Calculated properties

Within r2SCAN, Si substituting for N (next to 1 Mg and 3 Sc) in MgSc6SnN8 [P-42m] (1 in 16) is found to have a substitution energy E_sub of 5.88 eV. Within MACE-MPA-0 (machine-learned potential), Ge on the As site (site 1 of 2) in hexagonal Mo3K2As3 [P-6m2] (1/12 substitution) is found to have a substitution energy E_sub of 1.00 eV. Al on the Si site in orthorhombic CoTaSi [Pnma] (1/8 substitution) was studied in MS-PBEl (remark: doubtful: it includes the strain energy of another functional's geometry), where its substitution energy E_sub equals 1.34 eV. Within BEEF-vdW, a substitutional Mn dopant in Rh (1/27 substitution) (remark: doubtful: it includes the strain energy of another functional's geometry) is found to have a substitution energy E_sub of -0.68 eV. Within r2SCAN, Rh substituting for Mg in NiAs-type MgTe [P63/mmc] (1 in 18) is found to have a substitution energy E_sub of 2.44 eV. Pt on the Ag site in orthorhombic TaAgS3 [Cmcm] (1/6 substitution) was studied in r2SCAN, where its substitution energy E_sub equals 1.13 eV. Within r2SCAN, Ga substituting for Au (13-fold site) in Ni3Au4 [I4/mmm] (1 in 20) is found to have a substitution energy E_sub of -0.63 eV. Within PBEsol, Ge substituting for Al (8-fold site) in TiIr2RhAl4 [R-3m] (1 in 16) (remark: not the ground state) is found to have a substitution energy E_sub of 0.43 eV. Au on the Cu site in hexagonal Al3Cu2PdZr3 [P-62m] (1/12 substitution) was studied in PBEsol, where its substitution energy E_sub equals -0.68 eV. Within rVV10, P on the Se site (site 2 of 2) in hexagonal NbSe2 [P63/mmc] (1/32 substitution) is found to have a substitution energy E_sub of 1.17 eV. Within r2SCAN, Np on the U site in alpha-UH2O4 (1/8 substitution) (remark: doubtful: it includes the strain energy of another functional's geometry) is found to have a substitution energy E_sub of 1.12 eV. Na on the Ca site (site 3 of 3) in breyite (CaSiO3) (1/6 substitution) was studied in r2SCAN+D3(BJ)-ATM, where its substitution energy E_sub equals 5.40 eV. Ce on the Sr site (4-fold site) in orthorhombic HfSrO3 [Cmcm] (1/8 substitution) was studied in TM (remark: doubtful: it includes the strain energy of another functional's geometry), where its substitution energy E_sub equals 1.20 eV. Hg substituting for Cd in CdZnSi2P4 [I-4] (1 in 5) was studied in AM05 (remark: doubtful: it includes the strain energy of another functional's geometry), where its substitution energy E_sub equals 0.37 eV. Within r2SCAN, Pb on the Sn site (site 2 of 3) in trigonal Sn3Ge3Se5Te [P3m1] (1/9 substitution) is found to have a substitution energy E_sub of -0.41 eV. Hf on the Ca site in tetragonal Rh2CaGe2 [I4/mmm] (1/5 substitution) was studied in r2SCAN, where its substitution energy E_sub equals 1.60 eV. O on the P site in orthorhombic MgBa2P2 [Ibam] (1/12 substitution) was studied in HSE06, where its substitution energy E_sub equals -0.78 eV. Na on the Ba site in Ruddlesden-Popper SnBa2O4 [I4/mmm] (1/10 substitution) was studied in MACE-MPA-0 (machine-learned potential), where its substitution energy E_sub equals 3.30 eV. Within OFR2, Cd on the Sc site in NiAs-type ScTe (1/24 substitution) (remark: doubtful: it includes the strain energy of another functional's geometry) is found to have a substitution energy E_sub of 1.92 eV. Within r2SCAN+SOC, Ga on the Ge site in hexagonal Nb2Zr3Ge3 [P63/mcm] (1/12 substitution) (remark: doubtful: it includes the strain energy of another functional's geometry) is found to have a substitution energy E_sub of 0.36 eV. I substituting for Br in Fr2LuAgBr6 [I4/mmm] (1 in 18) was studied in SCAN+rVV10 (remark: doubtful: it includes the strain energy of another functional's geometry), where its substitution energy E_sub equals 0.67 eV. Within PET-OMat-S (machine-learned potential), Zn on the Al site (13-fold site) in monoclinic Al6Ru5 [C2/m] (1/18 substitution) is found to have a substitution energy E_sub of 1.41 eV. K substituting for Mo in 2H-MoTe2 [P63/mmc] (1 in 8) was studied in MACE-MPA-0 (machine-learned potential) (remark: doubtful: it includes the strain energy of another functional's geometry), where its substitution energy E_sub equals 2.93 eV. Li on the Pb site (site 1 of 2) in monoclinic Pb4MgSe5 [C2/m] (1/12 substitution) was studied in rev-vdW-DF2 (remark: doubtful: it includes the strain energy of another functional's geometry), where its substitution energy E_sub equals -0.50 eV.